At the r²SCAN with HSE06 band edges level, substitutional Zr on the La site (Zr(La)) in La3BeAlS7 (space group P63) shows a ZPL for capture of a valence-band hole (initial charge state 0) of 2.14 eV, a Franck–Condon shift for hole capture at charge 0 of 0.42 eV, an average phonon energy ⟨ħω⟩ for hole trapping at a defect of charge 0 of 35 meV, a lower limit on the Huang–Rhys factor for hole capture by a center of charge 0 of 11.9, a classical barrier for nonradiative hole capture in charge state 0 of 1.76 eV and an emission peak energy for radiative hole capture in charge state 0 of 1.72 eV.
At the DFT-r2SCAN level, bertrandite Be4Si2O7(OH)2 shows an αe of 1.58, a stabilisation energy of the electron polaron of 188 meV, an effective mass of the electron polaron of 0.71 m_e, a Fröhlich coupling constant α for holes of 5.99 and an averaged LO-phonon energy ELO of 117 meV.
According to DFT-r2SCAN, substitutional Mg on the Zn site (Mg(Zn)) in Cu2ZnSnSe3Te (space group Cm) (on 1 of 4 sublattice sites) has an a of 8.263 Å, a unit cell dimension b of 8.212 Å, a c of 7.122 Å, a ⟨d⟩ from the doped site to its 4 NNs of 2.623 Å and a volumetric strain based on volume per atom of 1.001 %.
According to DFT-PBEsol, a thin film exposing the (010) face of FeCo2B (about 10 Å thick, with manganese in place of the outermost cobalt) has an E_vac − EF of 3.88 eV.
According to r²SCAN+rVV10 with HSE06 band edges, a Se monovacancy (V(Se)) in BaB2Se4 (space group Cccm) (Wyckoff site 8k, x = 0.25, y = 0.25, z = 0.14) (remark: further charges may be stable) has a (+2/0) thermodynamic transition level above the valence band edge of 1.00 eV and a (+2/0) thermodynamic transition level below the conduction band edge of 1.54 eV.
According to DFT-r2SCAN, CaZn2Al2 (space group P4/nmm) has a volume-specific absorption cross-section σ_abs/V of a small sphere in H₂O (400–700 nm) of 13 μm²/μm³ and a volume-specific absorption cross-section σ_abs/V of a small sphere in H₂O (700–1350 nm) of 7.7 μm²/μm³.
At the PET-OMat-S+D3(BJ) (machine-learned potential) level, Ga2IClBr4 (space group P1) shows an average volume per atom of 28.8 Å3/atom.
According to r²SCAN with HSE06's shift, glassy Ge39Sb25S21Se15 (remark: a learned potential made the glass; this method failed a lab check: Tauc gap, between like materials) has a computed Tauc band gap of 0.629 eV.